First-principles data

Calculations on C4H10N8O6 (P-1) with r2SCAN+rVV10 yield a nitrogen 2p occupation number per atom of 3.3 and a centroid of the occupied N 2p PDOS (E_VBM = 0) of -6.03 eV.
With DFT-r2SCAN, we obtain for HfCoCuAl (P-3m1) a hafnium 5d occupation number per atom of 3.2, a Hf 5d-band center vs. EF (occupied states) of -2.39 eV, a cobalt 3d occupation number per atom of 7.9, a Co 3d-band center vs. EF (occupied states) of -1.90 eV, a copper 3d occupation number per atom of 9.7 and a Cu 3d-band center vs. EF (occupied states) of -3.72 eV.
Calculations on Ca3Ce2ThP6 (C2/m, monoclinic) with r2SCAN+rVV10 yield a cerium 5d occupation number per atom of 2.3, a cerium 4f occupation number per atom of 1.0, a centroid of the occupied Ce 4f PDOS (E_VBM = 0) of -0.52 eV, a thorium 6d occupation number per atom of 2.5, a thorium 5f occupation number per atom of 0.5 and a centroid of the occupied Th 5f PDOS (E_VBM = 0) of -0.82 eV.
With DFT-r2SCAN, we obtain for Y2NiIn8 (P4/mmm, tetragonal) an yttrium 4d occupation number per atom of 2.4, an Y 4d-band center vs. EF (occupied states) of -2.38 eV, a nickel 3d occupation number per atom of 8.9, a Ni 3d-band center vs. EF (occupied states) of -2.03 eV, an indium 5s occupation number per atom of 1.1 and an In 5s-band center vs. EF (occupied states) of -5.79 eV.
Calculations on La2Pt2Au3 (C2/m) with DFT-r2SCAN yield a gold 5d occupation number per atom of 9.7 and an Au 5d-band center vs. EF (occupied states) of -4.61 eV.
With DFT-r2SCAN, we obtain for Hf2Nb3Ge4 (P21/c) a hafnium 5d occupation number per atom of 3.1, a Hf 5d-band center vs. EF (occupied states) of -2.86 eV, a niobium 4d occupation number per atom of 4.4, a Nb 4d-band center vs. EF (occupied states) of -2.84 eV, a germanium 4s occupation number per atom of 1.2 and a Ge 4s-band center vs. EF (occupied states) of -9.93 eV.
With DFT-r2SCAN, we obtain for BaMg2RhGa (P4/mmm, tetragonal) a barium 5p occupation number per atom of 6.0, a Ba 5p-band center vs. EF (occupied states) of -14.17 eV, a rhodium 4d occupation number per atom of 8.8, a Rh 4d-band center vs. EF (occupied states) of -2.59 eV, a gallium 4s occupation number per atom of 1.5 and a Ga 4s-band center vs. EF (occupied states) of -6.07 eV.
Calculations on ScMgAg (Pnma, orthorhombic) with DFT-r2SCAN yield a scandium 3d occupation number per atom of 1.9, a Sc 3d-band center vs. EF (occupied states) of -1.34 eV, a silver 4d occupation number per atom of 9.8 and an Ag 4d-band center vs. EF (occupied states) of -5.46 eV.